First-principles data

HSE06 predicts that VSi3C4 [Cm, #8] has a largest local spin magnetic moment μ_spin of 0.916 μ_B.
r²SCAN shifted to the HSE06 gap gives NaBeAs (sodium beryllium arsenide) [P63/mmc, #194] an ordinary index no at 589 nm (E ⊥ c) of 3.23 and a refractive index along the c axis at 589 nm of 2.85.
r2SCAN gives Sc2FePt3Si4 (scandium iron platinum silicide) [P-4m2, #115] a stiffness matrix element C11 of 208 GPa, a stiffness matrix element C12 of 106 GPa, a stiffness matrix element C13 of 146 GPa, a stiffness matrix element C33 of 190 GPa, a stiffness matrix element C44 of 58.2 GPa and a stiffness matrix element C66 of 65.5 GPa.
r²SCAN+U gives NiCrV4O12 (nickel chromium vanadium oxide) [P1, #1] a stiffness matrix element C24 of 4.5 GPa, a stiffness matrix element C25 of -6.6 GPa, a stiffness matrix element C26 of 18.2 GPa, a stiffness matrix element C34 of 0.7 GPa, a stiffness matrix element C35 of 11.4 GPa and a stiffness matrix element C36 of -8.8 GPa.